Computed values

When wurtzite-stannite Cu₂MgSiS₄ is calculated with a search for surface states (r2SCAN+rVV10), the calculated semilocal surface band gap is 2.24 eV.